Computed values

| crystal | space group | method | conventional cell volume [Å³] | number of atoms in the cell | volume per atom [Å³] |
|---|---|---|---|---|---|
| RhV | Pmma, #51 | PET-OMat-S (machine-learned potential) | 55.03 | 4 | 13.76 |